r2SCAN gives Mg1 Pd2 Pt5 (space group No. 139) a unit-cell volume (Z = 2) of 241.8 Å³.
LDA gives Si2 V1 Zr1 (space group No. 31) a unit cell volume of 118.4 Å³ and a number of formula units Z of 2.